First-principles data

1. SnSi₂ (C2/m, monoclinic): PET-OMAD-S (machine-learned potential) unit cell volume (Z = 4) 290.5 Å³, volume per atom 24.21 Å³
2. CaSnMoO₆ (P312, trigonal): PET-OMat-S (machine-learned potential) unit cell volume (9 atoms) 124.2 Å³
3. Ni2PtGa (P4/mmm): DFT (PBEsol) unit cell volume (4 atoms) 49.28 Å³
4. Bi₂TeSe₂ (Pnma, orthorhombic): r²SCAN+rVV10 unit cell volume (Z = 4) 612.2 Å³
5. ThMgZn (P-62m, hexagonal): r2SCAN meta-GGA unit cell volume (Z = 3) 213.6 Å³, volume per atom 23.73 Å³
6. B₄As₃N (P-43m, cubic): PET-MAD-S 1.6 (machine-learned potential) unit cell volume 91.81 Å³, number of atoms in the cell 8
7. Mg₄ScPS₄ (Cm, monoclinic): r2SCAN meta-GGA unit cell volume 363.0 Å³, number of formula units Z 2
8. Ca4Sc4Ga2O13 (I-42m): r2SCAN meta-GGA unit cell volume 790.3 Å³, number of atoms in the cell 46, volume per atom 17.18 Å³